* MnO in I-4m2: DFT-PBE ρ 4.65 g/cc, energy above the lowest-energy combination of other phases 24 meV/atom, cohesion energy 4.90 eV/atom, D(EF) 0.04 per eV per atom; vs experimental value: MnO (Fm-3m): density 5.39 g/cm³ (single crystal, 298 K), cohesive energy 915.1 kJ/mol (298 K)
* K2Pb2O3 in #166: DFT-r2SCAN ρ 5.66 g/cc, energy above the lowest-energy combination of other phases 52 meV/atom, cohesion energy 3.63 eV/atom; vs experimental value: K2Pb2O3 (cubic, I213): density 5.98 g/cm³